{"compound": "MoC(11-20) (P-6m2) deposited on Al2O3(01-12) (R-3c)", "method": "r2SCAN+rVV10", "remark": "this method failed a lab check: work of separation", "work of separation [J/m²]": 1.37}
{"compound": "C(0001) (P63/mmc) deposited on WTe2(001) (Pmn21)", "method": "r2SCAN+rVV10", "work of separation [J/m²]": 0.317, "minimum atom–atom distance between film and substrate [Å]": 3.53, "work function of C minus that of WTe2 [eV]": -0.330}
{"compound": "Ir(111)/BaO(110) stack", "method": "r2SCAN+rVV10", "remark": "this method failed a lab check: a work of adhesion's change between two substrates", "work of separation [J/m²]": 1.27, "work of adhesion Wad (at most 2γ_metal) [J/m²]": 1.27, "angle of contact [degrees]": 124}
{"compound": "P63/mmc Pm(0001) on Pm-3m TiTc(110), fit 3", "method": "r2SCAN+rVV10", "work of separation [J/m²]": 3.30, "minimum atom–atom distance between film and substrate [Å]": 2.80, "work function of Pm minus that of TiTc [eV]": -1.20}
{"compound": "Nb3Te4(10-10) (P63/m) deposited on NdN(100) (Fm-3m)", "method": "r2SCAN+rVV10", "remark": "this method failed a lab check: work of separation", "work of separation [J/m²]": 1.63}
{"compound": "P63/mmc Re(0001) on R-3m Ba3As2O8(0001)", "method": "r2SCAN+rVV10", "remark": "this method failed a lab check: work of separation", "work of separation [J/m²]": 0.908}
{"compound": "Fm-3m Ir(111) on R-3m Al4C3(0001)", "method": "r2SCAN+rVV10", "remark": "this method failed a lab check: work of separation", "work of separation [J/m²]": 2.17}
{"compound": "Fm-3m Mg2Si(111) on C2/c ZrMo2O8(20-1)", "method": "r2SCAN+rVV10", "work of separation [J/m²]": 1.11, "minimum atom–atom distance between film and substrate [Å]": 1.92, "interface dipole barrier [eV]": -2.27}
{"compound": "ZrSi2(021) (Cmcm) deposited on V3B2(201) (P4/mbm)", "method": "r2SCAN+rVV10", "work of separation [J/m²]": 3.59, "minimum atom–atom distance between film and substrate [Å]": 2.00, "work function of ZrSi2 minus that of V3B2 [eV]": 0.32}
{"compound": "P212121 As2O5(110) on R-3m B(10-11)", "method": "r2SCAN+rVV10", "work of separation [J/m²]": 3.10, "minimum atom–atom distance between film and substrate [Å]": 1.38, "interface dipole barrier [eV]": 1.63}
{"compound": "P-6m2 MoP(10-10) on P63mc CdSe(11-20)", "method": "r2SCAN+rVV10", "remark": "this method failed a lab check: work of separation", "work of separation [J/m²]": 0.50}
{"compound": "BaZrN2(001) (P4/nmm) deposited on PrScO3(101) (Pnma)", "method": "r2SCAN+rVV10", "work of separation [J/m²]": 2.34, "minimum atom–atom distance between film and substrate [Å]": 2.20, "interface dipole barrier [eV]": -1.67}